First-principles data

Q: What does r2SCAN with HSE06 band edges give for the interface between AuCu$_{3}$ and AlN (10$\bar{1}$0) (remark: this method failed its lab check)?
A: The electron barrier is 2.99 eV and the hole barrier is 2.62 eV.

Q: What does r2SCAN with HSE06 band edges give for the interface between Na and GaP (110) (remark: this method failed a lab check: a barrier's change between two contacts on one III–V crystal; this method failed a lab check: a barrier's change between two nitrides or other such compounds on Si or Ge)?
A: The electron barrier is 1.03 eV and the hole barrier is 1.21 eV.
Experimentally, Na on GaP has a Schottky barrier for holes of 1.1 eV ((110) face, laterally homogeneous, image-force corrected, I/V).

Q: What does r2SCAN+rVV10 with HSE06 band edges give for the Pm$\bar{3}$m YMg (100)/Pm$\bar{3}$m SrMnO$_{3}$ (100) contact (remark: this method failed a lab check: a barrier's change between two metals on one substrate)?
A: The electron barrier is 0.00 eV and the hole barrier is 1.95 eV.

Task: estimate the r2SCAN+rVV10 with HSE06 band edges result for P4/mmm MnIr(112) on Fm-3m CaS(100) (remark: this method failed a lab check: a barrier's change between two metals on one substrate).
Answer: electron barrier 0.967 eV and hole barrier 2.43 eV

Q: What does r2SCAN+rVV10 with HSE06 band edges give for Pm-3m ScPt(111) on P-3m1 Sm2O2S(0001) (remark: this method failed a lab check: a barrier's change between two metals on one substrate; 4f levels left out)?
A: The electron barrier is 0.904 eV and the hole barrier is 3.03 eV.

Task: estimate the r2SCAN+rVV10 with HSE06 band edges result for monolayer SnSe on TiS2 (remark: this method failed a lab check: a barrier's change between two contacts, against spectra).
Answer: electron barrier 1.542 eV and hole barrier 0.004 eV

Q: What does r2SCAN with HSE06 band edges give for the interface between Zr$_{3}$Si$_{2}$ and Si (001), with segregated C (remark: this method failed its lab check)?
A: The electron barrier is 0.20 eV and the hole barrier is 0.92 eV.

Q: What does r2SCAN+rVV10 with HSE06 band edges give for the P$\bar{6}$m2 NbN (10$\bar{1}$0)/P6$_{3}$mc BeO (11$\bar{2}$0) contact (remark: this method failed a lab check: a barrier's change between two metals on one substrate)?
A: The electron barrier is 6.71 eV and the hole barrier is 2.89 eV.